First-principles data

* monoclinic C6H10Cl6O2 in P21/c: HSE06 computed band gap 5.30 eV
* titanium lanthanum germanium oxide glass (La/(Ti+La+Ge) = 0.22, Ge/(Ti+La+Ge) = 0.2): r2SCAN+rVV10 (remark: a learned potential made the glass) material density 4.672 g/cm³, Young's modulus 100.525 GPa, average coordination number of the cations 5.805, mean bond length 2.083 Å, formation energy per atom (E_form) -3.126 eV atom⁻¹
* Au2S in Pn-3m, +1.6% uniaxial strain along [111]: CHGNet 0.3.0 (machine-learned potential) E(ε) − E(0) -0.139 meV atom⁻¹, uniaxial tensile stress (negative in compression) 0.009 GPa
* monoclinic Bi2(SO4)3 in C2/c, free carriers (electrons): HSE06 + SOC (remark: The electrons are so heavy that they may hop rather than move in bands, which the calculation assumes) thermopower S with 1e+18 carriers/cm³ at 900 K -798 μV K⁻¹, thermopower S with 1e+19 carriers/cm³ at 900 K -600 μV K⁻¹, thermopower S with 1e+20 carriers/cm³ at 900 K -402 μV K⁻¹, thermopower S with 1e+21 carriers/cm³ at 900 K -204 μV K⁻¹
* (0 1 0)-oriented monoclinic Mn(SeO3)2 surface in P21/c, top layer O, then O, Se, O and Mn: r2SCAN+U shift of the outer O atoms toward the vacuum, relative to the slab midplane 0.57 Å
* P2/c Lu2WO6(001)/P3121 Te(10-10) heterojunction: r2SCAN+rVV10 with HSE06 band edges valence-band edge of Lu2WO6 above that of Te -3.05 eV, conduction-band edge of Lu2WO6 above that of Te 1.28 eV
* Nb2PtSe2S4 in C2/m, at 300 K: r2SCAN+rVV10 (remark: metallic, and in good metals electrons carry most of the heat; the lattice part leaves out scattering by electrons, so may be too high) phonon thermal conductivity in the a direction inside one 100 nm grain 1.2 W/m-K, lattice thermal conductivity along the b axis within a single 100 nm grain 16 W/m-K, intragranular κ_lat along the c axis (grain size 100 nm) 4.3 W/m-K
* tetragonal CuMg2InS4 in I-42m, lithium at the magnesium position (Li_Mg), growth conditions most conducive to defect formation: r2SCAN with HSE06 band edges (remark: further charges may be stable) defect formation enthalpy with the Fermi energy at midgap 0.29 eV
* Sn3GeO8 in Immm, Sn vacancy, site 4f at 0.25 0.5 0, in the growth that favours it most: r2SCAN with HSE06 band edges defect formation enthalpy with the Fermi energy at midgap 8.42 eV
* tetragonal RbLiWO4 in I-4: PBEsol mean atomic volume 18.6 Å^3/atom
* cubic Na3Bi, hole carriers: HSE06 + SOC thermopower S with 1e+18 carriers/cm³ at 600 K -60 μV K⁻¹, thermopower S with 1e+19 carriers/cm³ at 600 K 7 μV K⁻¹, thermopower S with 1e+20 carriers/cm³ at 600 K 183 μV K⁻¹, thermopower S with 1e+21 carriers/cm³ at 600 K 83 μV K⁻¹
* tetragonal Sr2Pd4InSn3 in P-4m2: r²SCAN mean Sr Bader volume 19.7 Å³, mean Pd Bader volume 24.4 Å³, mean In Bader volume 22.4 Å³, mean Sn Bader volume 24.4 Å³
* C2HK5N4 in P4/ncc: r2SCAN+rVV10 centroid of the K-projected phonon DOS 125 cm^-1, centroid of the C-projected phonon DOS 847 cm^-1, centroid of the N-projected phonon DOS 496 cm^-1, centroid of the H-projected phonon DOS 649 cm^-1
* GeSb4Te4 in P-3m1: r2SCAN+rVV10 (remark: metallic, and in good metals electrons carry most of the heat) bulk/shear modulus ratio 1.46, longitudinal acoustic velocity 3.32 km s⁻¹, transverse elastic wave velocity vt 1.98 km s⁻¹, mean sound velocity vm 2.19 km s⁻¹, ΘD 208 K, amorphous limit of the lattice thermal conductivity 0.41 W/m-K
* tetragonal NbAl in I41/amd: PET-OMat-S (machine-learned potential) mean atomic volume 17.2 Å^3/atom
* YPd7Sn2 in I4/mmm: r²SCAN color coordinate L* 80, color coordinate a* 2, b* 3, chroma C* 4